First-principles data

At the r²SCAN level, shirokshinite (K0.5Na0.5MgSi2O5F) shows a ΔE_f of -3.08 eV atom⁻¹. At the r2SCAN+D3(BJ) level, C12H10O2 (space group P21/c) shows a ΔE_f of -0.01 eV atom⁻¹. According to r2SCAN+rVV10, IrTiSe4 (space group C2/m) has a ΔE_f of -0.77 eV atom⁻¹. At the optB88-vdW level, Ta2NbC2N (space group Cm) (remark: doubtful: it includes the strain energy of another functional's geometry) shows a ΔE_f of -0.66 eV atom⁻¹. At the r2SCAN+rVV10 level, KGaSb (space group Pmmn) shows a ΔE_f of -0.41 eV atom⁻¹. According to r2SCAN+D3(BJ), AgCaSr (space group C2/m) has a ΔE_f of -0.18 eV atom⁻¹. According to LDA, FeLiCl4 (space group I-4) has a ΔE_f of -1.31 eV atom⁻¹. According to GGA-PBEsol, ordered Mg0.5Hg0.5Se0.25Te0.75 (space group P3m1) has a ΔE_f of -0.49 eV atom⁻¹. According to r²SCAN, Ni16Zr3Tb5As12 (space group P-62m) has a ΔE_f of -0.90 eV atom⁻¹. According to LDA, InBPAs (space group P3m1) has a ΔE_f of 0.14 eV atom⁻¹. According to r²SCAN, CuRuP (space group Pmn2_1) has a ΔE_f of -0.38 eV atom⁻¹. At the r2SCAN+rVV10 level, Nb2Ti (space group P-3m1) shows a ΔE_f of 0.02 eV atom⁻¹. According to r2SCAN+rVV10, CoZrC (space group P-62m) has a ΔE_f of -0.39 eV atom⁻¹. At the r²SCAN level, Ba2Rb2O3 (space group C2/m) shows a ΔE_f of -2.00 eV atom⁻¹. At the r²SCAN level, NiTaMo4 (space group Cmmm) shows a ΔE_f of 0.14 eV atom⁻¹. At the r²SCAN level, ordered Cs1.5K0.5RuO4 (space group P-3m1) shows a ΔE_f of -1.50 eV atom⁻¹. According to HSE, Ba3Sr2Ti5O15 (space group C2/m) has a ΔE_f of -3.24 eV atom⁻¹. According to r²SCAN, HfGa2CdO6 (space group P-6m2) has a ΔE_f of -1.90 eV atom⁻¹. At the WC level, SnAg5 (space group Cmmm) shows a ΔE_f of -0.02 eV atom⁻¹. According to LDA, Al7Lu2Mg (space group P-4m2) has a ΔE_f of -0.15 eV atom⁻¹. According to r²SCAN, La2Rh4AuGe3 (space group P-4m2) has a ΔE_f of -0.83 eV atom⁻¹. At the r²SCAN level, PtPd6Ni2 (space group C2/m) shows a ΔE_f of -0.01 eV atom⁻¹. At the r²SCAN level, Zn2Au5Mg (space group Fmm2) shows a ΔE_f of -0.26 eV atom⁻¹. At the r2SCAN+rVV10 level, Rb3Ce3CrSe8 (space group R-3m) shows a ΔE_f of -1.70 eV atom⁻¹. At the r2SCAN+rVV10 level, K2PtP2 (space group Cmcm) shows a ΔE_f of -0.41 eV atom⁻¹. According to r²SCAN, TaAm3O7 (space group Cmcm) has a ΔE_f of -3.29 eV atom⁻¹. At the HSE level, ordered PbSnMg0.5Cd0.5S3 (space group C2) (remark: doubtful: it includes the strain energy of another functional's geometry) shows a ΔE_f of -0.62 eV atom⁻¹. According to r²SCAN, Ca3SiH2 (space group Cmcm) has a ΔE_f of -0.58 eV atom⁻¹. At the r2SCAN+rVV10 level, Li3Hf3Ta2Co5Ge5 (space group R3m) shows a ΔE_f of -0.47 eV atom⁻¹. At the r2SCAN+rVV10 level, C6H18Si2S (space group C2/c) shows a ΔE_f of -0.29 eV atom⁻¹. At the r2SCAN+D4 level, Sb4As2Te3 (space group P-3m1) shows a ΔE_f of -0.04 eV atom⁻¹. At the r²SCAN level, BaTe2O7 (space group C2/c) shows a ΔE_f of -1.57 eV atom⁻¹.